With r2SCAN with HSE06 band edges, we obtain for Ru on CdS(10-10) (remark: this method failed a lab check: a barrier's change between two contacts on one III–V crystal; this method failed a lab check: a barrier's change between two nitrides or other such compounds on Si or Ge) a Schottky barrier to the conduction band of -0.0341 eV and a Schottky barrier to the valence band of 2.20 eV. In the lab, Ru on CdS shows a Schottky barrier for electrons of 1.28 eV (in air).
Calculations on CuAu(101)/HfO2(001) (baddeleyite type) with r2SCAN+rVV10 with HSE06 band edges yield a Schottky barrier to the conduction band of 1.92 eV.
Calculations on PdCu3 on AlAs(001) with r2SCAN with HSE06 band edges (remark: this method failed its lab check) yield a Schottky barrier to the conduction band of 0.96 eV and a Schottky barrier to the valence band of 1.04 eV.
With r2SCAN with HSE06 band edges, we obtain for FeB deposited on ZnO(0001) (remark: this method failed its lab check) a Schottky barrier to the conduction band of 0.27 eV and a Schottky barrier to the valence band of 2.23 eV.
With r2SCAN with HSE06 band edges, we obtain for AuGa deposited on CdSe(0001) (remark: this method failed its lab check) a Schottky barrier to the conduction band of -0.04 eV and a Schottky barrier to the valence band of 1.46 eV.
Calculations on ZrMo2 deposited on 3C-SiC(110) with r2SCAN with HSE06 band edges (remark: this method failed its lab check) yield a Schottky barrier to the conduction band of 0.40 eV and a Schottky barrier to the valence band of 1.82 eV.
Calculations on Au(111)/BaO-ended cubic perovskite-type BaZrO3(001) with r2SCAN+rVV10 with HSE06 band edges yield a Schottky barrier to the conduction band of 3.13 eV.